r2SCAN gives Ti2Al [P63/mmc, hexagonal] a cell volume V (6 atoms) of 98.72 Å³.
r2SCAN+rVV10 gives C34H26F2N10O4Pd [P-1, triclinic] a cell volume V (77 atoms) of 768.5 Å³.